When GeBi3SbTe7 in P3m1 is calculated with rev-vdW-DF2, the conventional cell volume is 393.8 Å³, the number of atoms in the cell is 12 and the volume per atom is 32.81 Å³.
When ZnCd4S4Te in I-4 is calculated with MACE-MPA-0 (machine-learned potential), the conventional cell volume is 531.2 Å³ and the number of atoms in the cell is 20.
When CdSe in P42/mnm is calculated with SCAN, the conventional cell volume is 240.4 Å³ and the number of atoms in the cell is 8.
When HfW2O8 in P-31c is calculated with r2SCAN+rVV10, the conventional cell volume (Z = 6) is 995.9 Å³.
When LiF3 in R-3m is calculated with PBE, the conventional cell volume (hexagonal axes, 12 atoms) is 141.4 Å³.
When CdZn3O4 in P4/mmm is calculated with MACE-MPA-0 (machine-learned potential), the conventional cell volume is 89.28 Å³, the number of formula units Z is 1 and the volume per atom is 11.16 Å³.
When BaZnTiSe4 in P4/nbm is calculated with SevenNet-0 (machine-learned potential), the conventional cell volume is 423.3 Å³ and the number of formula units Z is 2.
When La2Ni4CuAs3 in P-4m2 is calculated with r2SCAN, the conventional cell volume is 166.0 Å³ and the number of atoms in the cell is 10.